Calculated properties

BiO$_{3}$Sc (P6$_{3}$/mmc) | PBEsol | conventional cell volume (10 atoms): 150.5 Å³